Formula	Symmetry	Theory	Result
Al3Ti2W	Amm2	DFT-r2SCAN	conventional cell volume 187.6 Å³; number of formula units Z 2; volume per atom 15.64 Å³
GeSi2O6	C222	r²SCAN+rVV10	conventional cell volume 259.2 Å³; number of atoms in the cell 18
HfTiCrN3	P3m1	DFT-PBEsol	conventional cell volume 58.31 Å³; number of formula units Z 1
Bi2Au2O2SSe	P4mm	r²SCAN+rVV10	conventional cell volume 145.1 Å³; number of formula units Z 1; volume per atom 18.14 Å³